First-principles data

Compound & Symmetry & Method & Real part of the dielectric function at 633 nm & ε2 at 633 nm \\
\hline
LaZnGaAl2 & I-4m2 & r2SCAN meta-GGA & 0.20 & 30 \\
hexagonal YPtP & P-6m2 & r2SCAN meta-GGA & 1.7 & 13 \\
tetragonal La2Rh3ZnSn4 & P-4m2 & r2SCAN meta-GGA & -3.6 & 13 \\
cubic Ca4SbTe3 & Pm-3m & r2SCAN+rVV10 & 4.2 & 0.84 \\